Computed values

Task: estimate the DFT (PBEsol) result for Cs2NiO2 (I4/mmm, #139) (remark: other calculations of this phase find no net moment).
Answer: net magnetic moment 2.0 μB/formula unit

Task: estimate the r2SCAN meta-GGA result for MnFe2Ge3 (Cmmm, #65) (remark: other calculations of this phase find no net moment).
Answer: magnetic moment 6.39 μB per formula unit

Q: What does r²SCAN+U give for LiFeSi2O6 pyroxene (P2_1/c, #14)?
A: The net magnetic moment is 0.00 μB/formula unit.

Q: What does r2SCAN meta-GGA give for BaWF8 (P-42m, #111)?
A: The total spin moment is 0.00 μB/formula unit.

Q: What does r²SCAN+U+rVV10 give for CsMoTcO7 (Pmn21)?
A: The magnetic moment is 0.00 μB per formula unit.

Q: What does r²SCAN+rVV10 give for CsCl-type KH?
A: The net moment is 0.00 μB/formula unit.

Task: estimate the r²SCAN+rVV10 result for Cs2CrP2 (P-1, #2).
Answer: total magnetic moment per formula unit 0.00 μB

Task: estimate the r2SCAN meta-GGA result for ScHf2S4 (Amm2, #38).
Answer: magnetic moment 0.00 μB per formula unit

Task: estimate the DFT (PBE) result for Cr3Te2Se (P-6m2) (remark: another spin order may be lower).
Answer: total magnetic moment 11.93 μB/formula unit

Task: estimate the LAK result for U3Si (I4/mcm, #140) (remark: in its own antiferromagnetic order).
Answer: total spin moment 0.00 μB per formula unit

Task: estimate the PBE+U result for Rh3MnO6 (Cmmm, #65) (remark: another spin order may be lower).
Answer: total magnetic moment per formula unit 4.5 μB

Task: estimate the r2SCAN meta-GGA result for Mg4B6O13 (I-43m, #217).
Answer: magnetic moment 0.00 μB per formula unit

Q: What does r²SCAN+rVV10 give for In2TeS4 (I4/m, #87)?
A: The total spin moment is 0.00 μB/formula unit.

Task: estimate the r2SCAN meta-GGA result for Sc2CBi (P6_3/mmc, #194).
Answer: total magnetic moment per formula unit 0.00 μB

Q: What does r2SCAN meta-GGA give for ZnGa2TiO6 (Cm, #8)?
A: The net magnetic moment is 0.00 μB per formula unit.

Task: estimate the HSE06 hybrid DFT result for ZrV2NbN4 (P4/mmm, #123) (remark: not the ground state).
Answer: total magnetic moment 4.29 μB per formula unit

Task: estimate the r²SCAN+D4 result for Ge2ICl7 (Cm, #8).
Answer: total magnetic moment per formula unit 0.00 μB

Q: What does r²SCAN+U give for NiV2O6 (P2/m, #10) (remark: the magnetic order is undecided)?
A: The total spin moment per formula unit is 2.00 μB.

Q: What does r2SCAN meta-GGA give for Cu2SiSe4 (I-42m)?
A: The net moment per formula unit is 0.00 μB.

Q: What does DFT (PBEsol) give for ZrVSi2O7 (C2, #5) (remark: other calculations of this phase find no net moment)?
A: The total spin moment is 3.00 μB/formula unit.

Task: estimate the optB86b-vdW result for YB2C2 (P4/mbm, #127).
Answer: magnetic moment 0.00 μB/formula unit

Task: estimate the r2SCAN meta-GGA result for Y2CoOsO7 (Imma, #74) (remark: another spin order may be lower).
Answer: net magnetic moment 4.21 μB per formula unit

Task: estimate the r2SCAN meta-GGA result for Hf3Ti4TlPbB12 (P3m1, #156).
Answer: total spin moment 0.00 μB/formula unit

Task: estimate the r2SCAN meta-GGA result for C14 Laves phase ZrTc2.
Answer: total magnetic moment 0.00 μB/formula unit

Q: What does r²SCAN+rVV10 give for HfTeSe2 (P2_1/m, #11)?
A: The net magnetic moment is 0.00 μB per formula unit.

Q: What does r²SCAN+rVV10 give for Mg4As2Te (R-3m, #166)?
A: The net moment per formula unit is 0.00 μB.

Task: estimate the r²SCAN+D4 result for (PH3S)(PH3Se) (P1, #1).
Answer: net moment 0.00 μB/formula unit

Task: estimate the WC result for CuZrN2 (R-3m).
Answer: net magnetic moment 0.00 μB per formula unit

Task: estimate the r²SCANh result for Na3AgS2 (Ibam).
Answer: total magnetic moment per formula unit 0.00 μB

Q: What does DFT (PBE) give for NaTlTe2 (I-42d)?
A: The net moment per formula unit is 0.00 μB.

Task: estimate the r2SCAN meta-GGA result for Na2S2O6 (Fdd2).
Answer: magnetic moment 0.00 μB per formula unit

Q: What does r2SCAN meta-GGA give for CoPtMn2 (I-4m2, #119) (remark: another spin order may be lower)?
A: The magnetic moment is 10.08 μB/formula unit.